DFT results

Crystal; Symmetry; Functional; Result
CaBiSe2F; #129; r2SCAN+rVV10; hole mass (in the ab plane) 0.13 m_e
Sr2NiH6; #64; DFT-r2SCAN; "hole mass (along c) 0.46 m_e; hole mass (along b) 0.47 m_e"
LiTl2USe4; #10; r2SCAN+rVV10; "hole mass (at 10° from the normal to the ab plane) 0.47 m_e; hole mass (along b) 2.4 m_e; hole mass (at 10° from a) 4.4 m_e"
Cs2Rb3KBr6; C2/m; r2SCAN+rVV10; "hole mass (along a) 3.2 m_e; hole mass (along b) 4.6 m_e; hole mass (normal to the ab plane) 5.2 m_e"
KTlPuCl6; #163; r2SCAN+rVV10; "hole mass (in the ab plane) 14 m_e; hole mass (along c) 10 m_e"
C13H10F2N2O3; P-1; r2SCAN+rVV10; "hole mass (at 16° from [1−1−1]) 9.8 m_e; hole mass (at 17° from [11−1]) 23 m_e"
LaP3O9; #9; DFT-r2SCAN; "hole mass (at 12° from c) 5.6 m_e; hole mass (at 12° from the normal to the bc plane) 17 m_e; hole mass (along b) 25 m_e"
SrCuIrO6; #5; DFT-r2SCAN; "hole mass (at 11° from a) 5.9 m_e; hole mass (at 11° from the normal to the ab plane) 10 m_e; hole mass (along b) 19 m_e"
CsYCo2Br8; C2/m; r2SCAN+U+rVV10; "hole mass (at 10° from [101]) 3.6 m_e; hole mass (along b) 20 m_e; hole mass (at 16° from [10−1]) 26 m_e"
CmBr4; #2; r2SCAN+rVV10; "hole mass (at 3° from a) 1.1 m_e; hole mass (at 23° from [1−1−1]) 11 m_e; hole mass (at 15° from the normal to the ab plane) 24 m_e"
Ba4Tb2Cd3S10; #36; r2SCAN+rVV10; "hole mass (along b) 0.66 m_e; hole mass (along a) 2.1 m_e; hole mass (along c) 24 m_e"
FrCoVF6; #12; r2SCAN+U; hole mass (along c) 2.0 m_e
C26H16F8P2; #2; r2SCAN+rVV10; "hole mass (at 2° from a) 1.4 m_e; hole mass (at 15° from [011]) 23 m_e"
Co2Fe3V(PO4)6; #1; r2SCAN+U; "hole mass (at 5° from the normal to the ac plane) 7.2 m_e; hole mass (at 5° from c) 9.6 m_e; hole mass (at 15° from the normal to the bc plane) 21 m_e"
CsKFeCl4; #4; r2SCAN+U+rVV10; "hole mass (along a) 7.0 m_e; hole mass (along b) 8.5 m_e"
RuSbAs; #31; DFT-r2SCAN; "hole mass (along c) 0.54 m_e; hole mass (along b) 1.1 m_e; hole mass (along a) 1.3 m_e"
NaNiPS4; I4/mcm; DFT-r2SCAN; "hole mass (in the ab plane) 3.5 m_e; hole mass (along c) 1.8 m_e"
NdHo3S6; #11; DFT-r2SCAN; "hole mass (at 3° from [10−1]) 0.35 m_e; hole mass (along b) 1.4 m_e; hole mass (at 4° from [101]) 2.0 m_e"
CaAg(CO3)2; C2/c; DFT-r2SCAN; "hole mass (at 4° from the normal to the ab plane) 1.3 m_e; hole mass (at 4° from a) 3.2 m_e; hole mass (along b) 4.6 m_e"
IO3; #2; r2SCAN+rVV10; "hole mass (at 14° from [10−1]) 2.3 m_e; hole mass (at 18° from b) 7.2 m_e; hole mass (at 24° from [111]) 15 m_e"
Cs2HgAlBr5; #107; r2SCAN+rVV10; "hole mass (in the ab plane) 1.2 m_e; hole mass (along c) 6.4 m_e"
YNbO4; P2/c; DFT-r2SCAN; "hole mass (at 14° from [10−1]) 1.3 m_e; hole mass (at 17° from [101]) 3.1 m_e; hole mass (along b) 3.5 m_e"
CH3Cl3Sn; #62; r2SCAN+rVV10; "hole mass (along a) 0.84 m_e; hole mass (along c) 12 m_e; hole mass (along b) 16 m_e"
C4H10Cl2FeN2; #15; r2SCAN+rVV10; hole mass (along c) 4.6 m_e